[PBEsol+DMFT] VCo6Ge (P4/mmm, tetragonal): linear specific heat coefficient γ = 56.368 mJ/(mol K²)